First-principles data

compound, symmetry, case, functional, lowest Γ-point phonon frequency excluding acoustic modes (imaginary reported as negative) [1/cm]
L10 AuCu, -, -0.8% uniaxial strain along [001], DFT-PBEsol, 145.7
Al2BiSbO8, "Cmmm, No. 65", -, DFT-PBEsol, 99.58